{"formula": "La4Te2SeS", "sg": "No. 10", "xc": "r²SCAN+rVV10", "bulk modulus [GPa]": 69}
{"formula": "Mg2ZnTe3", "sg": "No. 9", "xc": "r²SCAN+rVV10 and r²SCAN", "strongest infrared line [cm-1]": 241, "strongest infrared line's intensity [km/mol]": 258, "total infrared intensity [km/mol]": 1338, "highest polar longitudinal frequency [cm-1]": 286}
{"formula": "ZrFeAl5", "sg": "No. 123", "xc": "r2SCAN meta-GGA", "reflectance (450 nm) [%]": 47, "reflectance (550 nm) [%]": 49, "reflectance (633 nm) [%]": 48, "reflectance (650 nm) [%]": 48}
{"formula": "HoMg(110) [Pm-3m] on a CoSi(110) [P2_13] substrate", "xc": "r²SCAN+rVV10", "work of separation [J/m²]": 3.09, "shortest distance across [Å]": 2.61, "contact potential [eV]": -1.33}
{"formula": "Ba(NO3)Cl", "sg": "Pnma", "case": "(001) surface, ending in O over N, from the bulk band edges", "xc": "HSE06 hybrid DFT", "surface electron affinity [eV]": 2.9}
{"formula": "N-terminated diamond(111) covered by RhSi", "xc": "r²SCAN with HSE06 band edges", "remark": "this method failed its lab check", "electron barrier [eV]": 0.72, "hole barrier [eV]": 4.58}
{"formula": "Ti5Ru4Au", "sg": "No. 123", "case": "99Ru Mössbauer parameters", "xc": "r2SCAN meta-GGA", "mean isomer shift against Ru metal [mm/s]": 0.05}
{"formula": "CaYNi4Sn2", "sg": "P-6m2", "xc": "r2SCAN meta-GGA", "elastic constant (C11) [GPa]": 184, "elastic constant (C12) [GPa]": 83.7, "elastic constant (C13) [GPa]": 28.5, "elastic constant (C33) [GPa]": 60.8, "elastic constant (C44) [GPa]": 30.8}
{"formula": "MgHfRhIn(100) surface", "sg": "No. 99", "case": "terminated by MgHf over RhIn", "xc": "r2SCAN meta-GGA", "work function [eV]": 3.6}
{"formula": "RuO2F", "sg": "No. 52", "xc": "r2SCAN meta-GGA", "electrons per atom (filled shells, Ru 4d)": 5.6, "band centre from the valence band top (filled shells, Ru 4d) [eV]": -4.11, "electrons per atom (filled shells, O 2p)": 4.6, "band centre from the valence band top (filled shells, O 2p) [eV]": -3.54, "electrons per atom (filled shells, F 2p)": 5.6, "band centre from the valence band top (filled shells, F 2p) [eV]": -4.65}
{"formula": "CrMnB", "sg": "C2/m", "xc": "r2SCAN meta-GGA", "formation energy [eV per atom]": -0.2}
{"formula": "amorphous Al60Mg34Zr6 oxide", "xc": "r²SCAN+rVV10", "remark": "a learned potential made the glass", "density [g/cm³]": 3.25}
{"formula": "LaAl3O6(10-1) surface", "sg": "No. 15", "case": "terminated by Al over 2 O, from the bulk band edges", "xc": "HSE06 hybrid DFT", "surface ionization energy [eV]": 7.8}
{"formula": "TlAt", "sg": "No. 225", "xc": "r2SCAN meta-GGA", "hole mass (harmonic mean over directions) [m_e]": 0.354, "shear modulus (Hill average) [GPa]": 6.27, "Young's modulus (Hill average) [GPa]": 16.57, "elastic constant C11 [GPa]": 39.13, "elastic constant C12 [GPa]": 3.73}
{"formula": "Zr5Ir3", "sg": "No. 193", "xc": "r2SCAN meta-GGA", "remark": "without LO-TO splitting", "highest zone-center phonon [cm⁻¹]": 284}
{"formula": "Cu2CdSnTe3Se(110) surface", "sg": "No. 8", "case": "terminated by a half layer of Cd over Te, from the bulk band edges", "xc": "HSE06 hybrid DFT", "surface electron affinity [eV]": 4.5}